DFT results

Cu1 Rb1 Te1 (space group P6₃/mmc) / r2SCAN+rVV10 / total magnetic moment 0.00 μB per formula unit
Ba4 O16 Pd1 Sn11 (space group Pm) / DFT-r2SCAN / total magnetic moment 0.00 μB per formula unit
SrCuMnGe2 (space group I-4m2) / DFT-PBEsol (remark: other calculations of this phase find no net moment) / total magnetic moment 3.32 μB per formula unit
Re1 Sc2 Si2 (space group Immm) / DFT-r2SCAN / total magnetic moment 0.00 μB per formula unit